PET-MAD-S 1.6 (machine-learned potential) run on orthorhombic CoPtW₂ [Pmm2] finished: unit cell volume (4 atoms) = 56.71 Å³, volume per atom = 14.18 Å³
GGA-PBE run on monoclinic Al₃BIn₂N₆ [Cm] finished: cell volume V (Z = 2) = 274.3 Å³
r²SCAN run on monoclinic Cu₂PdSe₃ [C2/m] finished: unit-cell volume (24 atoms) = 463.2 Å³
MACE-MPA-0 (machine-learned potential) run on rhombohedral B₂GeMgO₆ [R3̄] finished: volume of the unit cell (hexagonal axes) = 270.5 Å³, number of atoms in the cell = 30
GGA-PBEsol run on trigonal O₉PbSr₃Ti₂ [P3̄m1] finished: conventional cell volume (Z = 1) = 192.6 Å³, volume per atom = 12.84 Å³
r²SCAN run on orthorhombic OTi₂Zn [Cmcm] finished: volume of the conventional unit cell = 200.2 Å³, number of formula units Z = 4
SevenNet-l3i5 (machine-learned potential) run on rhombohedral RbScSe₂ [R3̄m] finished: conventional cell volume (hexagonal axes) = 334.8 Å³, number of atoms in the cell = 12
GGA-PBE run on rock-salt zirconium(III) nitride [Fm3̄m] finished: volume of the conventional unit cell (Z = 4) = 96.34 Å³
r2SCAN+D3(BJ) run on triclinic C₆H₃I₂NSe₃ [P1̄] finished: volume of the unit cell = 545.6 Å³, number of atoms in the cell = 30, volume per atom = 18.19 Å³
r²SCAN run on DyO(OH) [P21/m] finished: cell volume V (Z = 2) = 87.92 Å³, volume per atom = 10.99 Å³
r²SCAN run on hexagonal Ag₄AuIn₃ [P6̄m2] finished: volume of the unit cell (Z = 1) = 162.8 Å³
GGA-PBEsol run on Ta2NbSi2C5 [P3m1] finished: unit-cell volume (Z = 1) = 124.2 Å³